First-principles data

1. BeCl2 (I41/acd): r2SCAN+rVV10 total spin moment 0.00 μB/formula unit
2. C14H24CoN2O15As4 (C2/c, No. 15): LDA+U (remark: another spin order may be lower) total magnetic moment per formula unit 3.0 μB
3. CuNi4 (Immm, No. 71): r2SCAN meta-GGA net moment per formula unit 2.64 μB
4. TiZr2C2 (P-3m1, No. 164): r2SCAN+rVV10 magnetic moment per formula unit 0.00 μB